crystal & space group & functional & result \\
\hline
Sr₂CdP₂ & Cmc2₁, no. 36 & r2SCAN+rVV10 & ⟨V_Bader⟩(Sr) 20.1 Å^3; ⟨V_Bader⟩(Cd) 21.7 Å^3; ⟨V_Bader⟩(P) 35.9 Å^3 \\
Sc₂AgSi₂ & P4/mbm, no. 127 & r2SCAN & ⟨V_Bader⟩(Sc) 11.5 Å^3; ⟨V_Bader⟩(Ag) 23.0 Å^3; ⟨V_Bader⟩(Si) 21.5 Å^3 \\
Li4FeCr3O8 & C2/m & r2SCAN+U & ⟨V_Bader⟩(Li) 2.9 Å^3; ⟨V_Bader⟩(Fe) 7.4 Å^3; ⟨V_Bader⟩(Cr) 7.5 Å^3; ⟨V_Bader⟩(O) 12.5 Å^3 \\
Na3Sc3CrO8 & R-3m & r2SCAN+U & ⟨V_Bader⟩(Na) 8.0 Å^3; ⟨V_Bader⟩(Sc) 8.4 Å^3; ⟨V_Bader⟩(Cr) 6.9 Å^3; ⟨V_Bader⟩(O) 15.3 Å^3 \\
TiNi6Ge & P4/mmm & r2SCAN & ⟨V_Bader⟩(Ti) 8.7 Å^3; ⟨V_Bader⟩(Ni) 11.4 Å^3; ⟨V_Bader⟩(Ge) 12.5 Å^3 \\
Ni₂Rh₅Ir₂ & P1̄, no. 2 & r2SCAN & ⟨V_Bader⟩(Ni) 10.1 Å^3; ⟨V_Bader⟩(Rh) 13.7 Å^3; ⟨V_Bader⟩(Ir) 15.2 Å^3 \\
C₃H₄N₂O₂ & C2/c, no. 15 & r2SCAN+rVV10 & ⟨V_Bader⟩(C) 5.5 Å^3; ⟨V_Bader⟩(H) 3.9 Å^3; ⟨V_Bader⟩(O) 16.9 Å^3; ⟨V_Bader⟩(N) 13.4 Å^3 \\
RaGdAgSe₃ & Cmcm, no. 63 & r2SCAN+rVV10 & ⟨V_Bader⟩(Ag) 20.4 Å^3; ⟨V_Bader⟩(Ra) 30.6 Å^3; ⟨V_Bader⟩(Gd) 17.4 Å^3; ⟨V_Bader⟩(Se) 33.0 Å^3 \\
C21H16N2 & P-1 & r2SCAN+rVV10 & ⟨V_Bader⟩(C) 10.6 Å^3; ⟨V_Bader⟩(H) 6.4 Å^3; ⟨V_Bader⟩(N) 18.2 Å^3 \\
PdThTe2 & P3m1 & r2SCAN+rVV10 & ⟨V_Bader⟩(Pd) 21.1 Å^3; ⟨V_Bader⟩(Th) 23.3 Å^3; ⟨V_Bader⟩(Te) 42.4 Å^3 \\
Ca₂InGa₃Al₄ & P4̄m2, no. 115 & r2SCAN & ⟨V_Bader⟩(Ca) 15.2 Å^3; ⟨V_Bader⟩(In) 29.6 Å^3; ⟨V_Bader⟩(Ga) 30.6 Å^3; ⟨V_Bader⟩(Al) 14.7 Å^3 \\
BaMn2(PO4)2 & R-3 & r2SCAN+U & ⟨V_Bader⟩(Ba) 24.3 Å^3; ⟨V_Bader⟩(Mn) 9.6 Å^3; ⟨V_Bader⟩(P) 2.8 Å^3; ⟨V_Bader⟩(O) 14.5 Å^3 \\
Ca₁₀Pt₇Si₃ & P6₃/mcm, no. 193 & r2SCAN & ⟨V_Bader⟩(Ca) 14.6 Å^3; ⟨V_Bader⟩(Pt) 36.1 Å^3; ⟨V_Bader⟩(Si) 20.0 Å^3 \\
Zr₃Ti₃Ge₂Si & P6̄2m, no. 189 & r2SCAN & ⟨V_Bader⟩(Zr) 16.3 Å^3; ⟨V_Bader⟩(Ti) 12.6 Å^3; ⟨V_Bader⟩(Ge) 25.3 Å^3; ⟨V_Bader⟩(Si) 24.2 Å^3 \\
Tb5Au2Sb & I4/mcm & r2SCAN & ⟨V_Bader⟩(Tb) 20.7 Å^3; ⟨V_Bader⟩(Au) 33.2 Å^3; ⟨V_Bader⟩(Sb) 41.3 Å^3 \\
Rh₆Cu₅Sb & Cmmm, no. 65 & r2SCAN & ⟨V_Bader⟩(Rh) 15.5 Å^3; ⟨V_Bader⟩(Cu) 10.6 Å^3; ⟨V_Bader⟩(Sb) 14.6 Å^3 \\